Calculated properties

At the r2SCAN level, tetragonal B1 Si1 Ti4 [P4/mcc, tetragonal] shows a hull distance of 104 meV per atom, an E$_{coh}$ of 5.50 eV per atom, a density of states at the Fermi energy of 0.83 per eV per atom, a Sommerfeld parameter γ from the bare DOS at E$_F$ of 11.76 mJ/(mol K²) and a mass density of 4.54 g/cm^3. According to r2SCAN, ZrFeP [P-62m] has a hull distance of 22 meV per atom, an E$_{coh}$ of 5.60 eV per atom, a density of states at the Fermi energy of 0.33 per eV per atom, a Sommerfeld parameter γ from the bare DOS at E$_F$ of 2.37 mJ/(mol K²) and a mass density of 6.80 g/cm^3. According to r2SCAN, hexagonal Ni1 P1 V1 [P$\bar{6}$2m, hexagonal] has a hull distance of 18 meV per atom, a density of states at the Fermi energy of 0.73 per eV per atom, a Sommerfeld parameter γ from the bare DOS at E$_F$ of 5.16 mJ/(mol K²) and a mass density of 6.64 g/cm^3. According to r2SCAN, hexagonal B2 Rh3 Sr1 [P6/mmm, hexagonal] has a hull distance of 0.0 meV per atom, an E$_{coh}$ of 5.69 eV per atom, a density of states at the Fermi energy of 0.21 per eV per atom, a Sommerfeld parameter γ from the bare DOS at E$_F$ of 2.88 mJ/(mol K²) and a mass density of 8.58 g/cm^3. At the r2SCAN level, orthorhombic N4 Nb1 Sc3 [Cmmm, orthorhombic] shows a hull distance of 47 meV per atom, an E$_{coh}$ of 6.69 eV per atom, a density of states at the Fermi energy of 0.23 per eV per atom, a Sommerfeld parameter γ from the bare DOS at E$_F$ of 4.40 mJ/(mol K²) and a mass density of 5.33 g/cm^3. According to r2SCAN, cubic Au1 Ca2 Sn1 [Fm$\bar{3}$m, cubic] has a hull distance of 50 meV per atom, an E$_{coh}$ of 3.47 eV per atom, a density of states at the Fermi energy of 0.47 per eV per atom, a Sommerfeld parameter γ from the bare DOS at E$_F$ of 4.40 mJ/(mol K²), a mass density of 6.36 g/cm^3 and a ΔE$_f$ with SOC of -0.749 eV per atom. According to r2SCAN, hexagonal dicobalt germanide (Co2Ge) [P6$_3$/mmc, hexagonal] has a hull distance of 138 meV per atom, an E$_{coh}$ of 4.38 eV per atom, a density of states at the Fermi energy of 0.62 per eV per atom, a Sommerfeld parameter γ from the bare DOS at E$_F$ of 4.38 mJ/(mol K²) and a mass density of 9.16 g/cm^3. When it is measured, the density is 8.91 g/cm³ (hexagonal). At the r2SCAN level, tetragonal Bi2 O6 Ru1 [P4$_2$/mnm, tetragonal] shows a hull distance of 67 meV per atom, an E$_{coh}$ of 4.20 eV per atom, a density of states at the Fermi energy of 0.21 per eV per atom, a Sommerfeld parameter γ from the bare DOS at E$_F$ of 4.41 mJ/(mol K²), a mass density of 8.20 g/cm^3 and a ΔE$_f$ with SOC of -0.991 eV per atom. At the r2SCAN level, tetragonal Ag1 Pt9 V2 [P4/mmm, tetragonal] shows a hull distance of 5 meV per atom, an E$_{coh}$ of 5.66 eV per atom, a density of states at the Fermi energy of 0.90 per eV per atom, a Sommerfeld parameter γ from the bare DOS at E$_F$ of 25.6 mJ/(mol K²), a mass density of 18.09 g/cm^3 and a ΔE$_f$ with SOC of -0.362 eV per atom. According to r2SCAN, monoclinic ordered Ag$_3$In$_{1.5}$Al$_{0.5}$ [P2$_1$/m, monoclinic] has a hull distance of 64 meV per atom, an E$_{coh}$ of 2.80 eV per atom, a density of states at the Fermi energy of 0.30 per eV per atom, a Sommerfeld parameter γ from the bare DOS at E$_F$ of 3.55 mJ/(mol K²) and a mass density of 8.99 g/cm^3. According to r2SCAN, cubic La1 Ni4 Sc1 [F$\bar{4}$3m, cubic] has a hull distance of 62 meV per atom, an E$_{coh}$ of 4.75 eV per atom, a density of states at the Fermi energy of 0.38 per eV per atom, a Sommerfeld parameter γ from the bare DOS at E$_F$ of 5.40 mJ/(mol K²) and a mass density of 7.80 g/cm^3. According to r2SCAN, tetragonal Sc1 Zn1 Zr2 [I4/mmm, tetragonal] has a hull distance of 37 meV per atom, an E$_{coh}$ of 4.39 eV per atom, a density of states at the Fermi energy of 0.75 per eV per atom, a Sommerfeld parameter γ from the bare DOS at E$_F$ of 7.04 mJ/(mol K²) and a mass density of 5.79 g/cm^3. At the r2SCAN level, orthorhombic Al1 Ga1 La1 Zn2 [Imm2, orthorhombic] shows a hull distance of 6 meV per atom, an E$_{coh}$ of 3.20 eV per atom, a density of states at the Fermi energy of 0.29 per eV per atom, a Sommerfeld parameter γ from the bare DOS at E$_F$ of 3.45 mJ/(mol K²) and a mass density of 6.20 g/cm^3. At the r2SCAN level, YPdAs [P-62m] shows a hull distance of 13 meV per atom, an E$_{coh}$ of 4.99 eV per atom, a density of states at the Fermi energy of 0.11 per eV per atom, a Sommerfeld parameter γ from the bare DOS at E$_F$ of 0.75 mJ/(mol K²) and a mass density of 7.73 g/cm^3. According to r2SCAN, triclinic Co4 Ni2 V1 [P1, triclinic] has a hull distance of 83 meV per atom, an E$_{coh}$ of 4.71 eV per atom, a density of states at the Fermi energy of 0.84 per eV per atom, a Sommerfeld parameter γ from the bare DOS at E$_F$ of 13.93 mJ/(mol K²) and a mass density of 8.79 g/cm^3. At the r2SCAN level, orthorhombic Ga1 In1 La1 [Imma, orthorhombic] shows a hull distance of 51 meV per atom, an E$_{coh}$ of 3.75 eV per atom, a density of states at the Fermi energy of 0.47 per eV per atom, a Sommerfeld parameter γ from the bare DOS at E$_F$ of 3.33 mJ/(mol K²) and a mass density of 6.66 g/cm^3.